Computed values

* YPdCuSn2 [I-4m2]: DFT (r2SCAN) field gradient Vzz (Y) 1.39 ×10²¹ V/m², field gradient's asymmetry (Y) 0.00, field gradient Vzz (Cu) 0.32 ×10²¹ V/m², field gradient's asymmetry (Cu) 0.00, quadrupole coupling size (Cu) 1.69 MHz, highest NQR line (Cu) 0.845 MHz
* Rh5Al2Si [Pbam]: DFT (r2SCAN) elastic constant (C11) 358 GPa, elastic constant (C12) 148 GPa, elastic constant (C13) 171 GPa, elastic constant (C22) 379 GPa, elastic constant (C23) 170 GPa, elastic constant (C33) 381 GPa
* Ti5Nb5Sn6 [Amm2]: DFT (r2SCAN) states at Fermi level with spin-orbit coupling 0.59 per eV per atom
* GaAl7O12 [R-3]: DFT (r2SCAN) elastic constant (C15) 0.1 GPa
* Li2AuH5 [I4mm]: hybrid DFT (HSE06) volume 10 Å³ per atom
* Tb3WO6(BO3) [P63], Mg-on-Tb substitution: r²SCAN with HSE06 band edges (remark: further charges may be stable) unpaired electrons outside 4f shells (charge +1) 0.00, unpaired electrons outside 4f shells (charge 0) 1, unpaired electrons outside 4f shells (charge -1) 0.00
* Ta3Nb [Pm-3n], (321) surface: DFT (r2SCAN) work function 3.8 eV
* MoPd6Pt [Amm2]: DFT (r2SCAN) plasma frequency 3.12 eV, rms Fermi velocity 2.60 ×10⁵ m/s, resistivity times mean free path 15.4 ×10⁻¹⁶ Ω m², lowest plasma frequency 2.33 eV, highest plasma frequency 3.74 eV, resistivity times mean free path along best axis 11.3 ×10⁻¹⁶ Ω m²
* La3SbTe2 [P-3m1]: r²SCAN+rVV10 mean Bader charge (La) 1.53 e, mean Bader charge (Sb) -1.70 e, mean Bader charge (Te) -1.45 e
* Co4SnSe8 [F-43m]: DFT (r2SCAN) rms displacement along one axis at 298 K (Co) 0.081 Å, rms displacement along one axis at 298 K (Sn) 0.084 Å, rms displacement along one axis at 298 K (Se) 0.086 Å
* cubic KHgF3(100) deposited on tetragonal SnF4(001): r²SCAN+rVV10 work of separation 0.218 J/m², shortest distance across 2.68 Å, interface dipole -0.669 eV
* CaAsS3 [P21/c]: DFT (r2SCAN) formation energy -1.0 eV per atom
* BaCuGe3 [Fmm2]: DFT (r2SCAN) density of states within about 0.4 eV of the Fermi level 0.230 states/eV per atom, shear modulus (Hill average) 40.94 GPa, Young's modulus (Hill average) 101.8 GPa, Poisson's ratio (Hill average) 0.243, longitudinal speed of sound in a polycrystal 4.289 km/s, transverse speed of sound in a polycrystal 2.498 km/s
* PrZnSn [P63/mmc]: DFT (r2SCAN) mean interband ε2 from 800 to 2500 nm 22
* TiMo5 [C2/m]: DFT (r2SCAN) width of hyperbolic range 0.00 eV, mean interband ε2 from 800 to 2500 nm 54
* Sc6ReO12 [R-3]: DFT (r2SCAN) energy above hull 14 meV/atom, cohesive energy 6.87 eV/atom, density 5.01 g/cm³, formation energy with spin-orbit coupling -3.401 eV/atom
* CaPt5Ge2 [Immm]: DFT (r2SCAN) states at the Fermi level per eV per atom of its element (Ca 3d) 0.26, states at the Fermi level per eV per atom of its element (Pt 5d) 0.25, states at the Fermi level per eV per atom of its element (Ge 4s) 0.037, states at the Fermi level per eV per atom of its element (Ge 4p) 0.30
* AgSe6Br2 [P-1]: r²SCAN+rVV10 field gradient Vzz (Ag) 1.75 ×10²¹ V/m², field gradient's asymmetry (Ag) 0.88, field gradient Vzz (Br) 21.7 ×10²¹ V/m², field gradient's asymmetry (Br) 0.25, quadrupole coupling size (Br) 162 MHz, highest NQR line (Br) 81.7 MHz
* Li2Ni3(P2O7)2 [P21/c]: r²SCAN+U mean Bader basin volume (Li) 3.4 Å³, mean Bader basin volume (Ni) 9.0 Å³, mean Bader basin volume (P) 2.8 Å³, mean Bader basin volume (O) 14.3 Å³
* Li3Hg2In3S8 [P-4]: DFT-PBEsol electron effective mass 0.20 electron masses
* Ca20Si8O33(CO3)3 [P1]: DFT (r2SCAN) energy above competing phases 31 meV/atom
* NaLa2SbO6 [R-3]: DFT (r2SCAN) electrons per atom (filled shells, Sb 5p) 1.0, band centre from the valence band top (filled shells, Sb 5p) -3.92 eV, electrons per atom (filled shells, O 2p) 4.9, band centre from the valence band top (filled shells, O 2p) -1.65 eV
* K3Cr(OH)6 [R-3c]: r²SCAN+U (remark: has imaginary modes) most imaginary phonon frequency -39 cm-1, highest phonon frequency 3792 cm-1, highest longitudinal phonon frequency at gamma 3792 cm-1
* Fe3Ir [Immm]: DFT (r2SCAN) width of hyperbolic range 0.00 eV, mean interband ε2 from 800 to 2500 nm 37